{"formula": "hexagonal Ca3Au7Sn3", "sg": "No. 176", "xc": "r2SCAN", "formation energy [eV per atom]": -0.58}
{"formula": "Mg2Co3P", "sg": "P63/mmc", "xc": "r2SCAN", "formation energy [eV per atom]": -0.27}
{"formula": "monoclinic Fe2Pt", "sg": "No. 12", "xc": "r2SCAN", "formation energy [eV per atom]": -0.21}
{"formula": "Y3Pt4As4", "sg": "Immm", "xc": "WC", "remark": "doubtful: it includes the strain energy of another functional's geometry", "formation energy [eV per atom]": -0.98}
{"formula": "ζ′-Ag2Ga", "xc": "r2SCAN", "formation energy [eV per atom]": -0.01}
{"formula": "Sc3AuO6", "sg": "P-1", "xc": "r2SCAN", "formation energy [eV per atom]": -2.93}
{"formula": "tetragonal Y2Pt4Ge3Si", "sg": "No. 115", "xc": "r2SCAN", "formation energy [eV per atom]": -0.98}
{"formula": "rock-salt RbBr", "xc": "B3LYP", "formation energy [eV per atom]": -1.99, "measured": "formation enthalpy -394.59 kJ/mol (298 K)"}
{"formula": "NaLaNiCuAs2", "sg": "P-6m2", "case": "2 + 2 superlattice", "xc": "PBEsol", "formation energy [eV per atom]": -0.64}
{"formula": "triclinic C13H22O5", "sg": "No. 2", "xc": "r2SCAN+rVV10", "formation energy [eV per atom]": -0.35}
{"formula": "La6Co2N", "sg": "C2/m", "xc": "HSE06", "remark": "doubtful: it includes the strain energy of another functional's geometry", "formation energy [eV per atom]": -0.19}
{"formula": "orthorhombic NiIr3", "sg": "No. 47", "xc": "r2SCAN", "formation energy [eV per atom]": 0.01}
{"formula": "cubic Mo2Cr21C6", "sg": "No. 225", "xc": "r2SCAN", "formation energy [eV per atom]": 0.09}
{"formula": "orthorhombic Ca2Zn3In", "sg": "No. 69", "xc": "r2SCAN", "formation energy [eV per atom]": -0.36}
{"formula": "Ag2GaBTe2Se2", "sg": "C2", "xc": "vdW-DF3-opt2", "remark": "doubtful: it includes the strain energy of another functional's geometry", "formation energy [eV per atom]": -0.11}
{"formula": "MgNb4O10", "sg": "P1", "xc": "r2SCAN", "formation energy [eV per atom]": -2.84}
{"formula": "monoclinic YCl3", "sg": "No. 12", "xc": "PBEsol", "formation energy [eV per atom]": -2.35, "measured": "formation enthalpy -982 kJ/mol (298 K)"}
{"formula": "Fe3Am(BO3)4", "sg": "C2", "xc": "r2SCAN+U", "formation energy [eV per atom]": -2.42}
{"formula": "monoclinic Co2Ti3Ge4", "sg": "No. 12", "xc": "BEEF-vdW", "remark": "doubtful: it includes the strain energy of another functional's geometry", "formation energy [eV per atom]": -0.39}
{"formula": "tetragonal Ta2B", "sg": "No. 140", "case": "non-spin-polarized", "xc": "r2SCAN", "formation energy [eV per atom]": -0.59}
{"formula": "trigonal Ru3Ag2Co7", "sg": "No. 156", "xc": "r2SCAN-L", "remark": "doubtful: it includes the strain energy of another functional's geometry", "formation energy [eV per atom]": 0.25}
{"formula": "Sn3S4Te2", "sg": "P3m1", "xc": "r2SCAN+D3(BJ)", "formation energy [eV per atom]": -0.35}
{"formula": "orthorhombic Al4P2AsSb", "sg": "No. 25", "xc": "LDA", "formation energy [eV per atom]": -0.45}
{"formula": "Sr5Ag2O8", "sg": "I4/mmm", "xc": "r2SCAN", "formation energy [eV per atom]": -2.12}